First-principles data

compound; space group; case; theory; remark; result
monoclinic Si₄Ti₃Zr; Pm; -; r2SCAN; -; "stiffness coefficient c11 314 GPa; stiffness coefficient c12 79.4 GPa; stiffness coefficient c13 83.1 GPa; stiffness coefficient c22 276 GPa; stiffness coefficient c23 112 GPa; stiffness coefficient c33 233 GPa"
Sn2Mo15S19; P63/m; -; r2SCAN; -; sulfur 3p band centre (filled states only, Fermi level at zero) -3.66 eV
orthorhombic Al₂Fe₃Si₄; Cmcm; -; r2SCAN; -; "0 K compliance matrix element S11 3.18 1/TPa; 0 K compliance matrix element S22 3.39 1/TPa; 0 K compliance matrix element S33 2.99 1/TPa; 0 K compliance matrix element S12 -1.10 1/TPa; 0 K compliance matrix element S13 -0.68 1/TPa; 0 K compliance matrix element S23 -0.28 1/TPa"
tetragonal SnV₂; I4/mmm; under biaxial strain of +4.5% in the (001) plane, other dimensions fixed; r2SCAN; -; "mean nearest-neighbor separation 2.725 Å; minimum first-shell distance around Sn 2.811 Å; maximum first-shell bond length around tin 2.907 Å"
Ca2Ir2ZnSn3; Cm; -; r2SCAN; -; Fermi-level DOS including spin-orbit effects 0.41 per eV per atom
BaIn2SnBr6; R3; -; r²SCAN + spin-orbit coupling; -; "SOC-induced valence-band spin splitting 27 meV; valence-band spin-splitting strength αv 0.29 eV Å; SOC-induced conduction-band spin splitting 0.00 meV"
monoclinic Sr(C₃HO₄N₄)₂·4H₂O(110); C2/c; -; r²SCAN+rVV10; about 0.8 eV more on a face of like energy; "surface semilocal EA 4.80 eV; surface ionization potential (semilocal DFT) 7.03 eV"
orthorhombic Cu₂HgS₂SnTe₂; Fmm2; -; r²SCAN+SOC; -; D(E) averaged from about 0.4 eV below to about 0.4 eV above EF 0.144 states/eV per atom